Calculated properties

r²SCAN predicts that RuNi3Y2Si4 (space group P-4m2, No. 115) has a reflectivity for light of wavelength 450 nm of 47 %, a reflectivity for light of wavelength 550 nm of 46 %, a reflectivity for light of wavelength 633 nm of 52 % and a reflectivity for light of wavelength 650 nm of 54 %.
r²SCAN predicts that AlZn2Cu (space group Pmmn, No. 59) has a reflectivity for light of wavelength 450 nm of 77 %, a reflectivity for light of wavelength 550 nm of 72 %, a reflectivity for light of wavelength 633 nm of 71 % and a reflectivity for light of wavelength 650 nm of 70 %.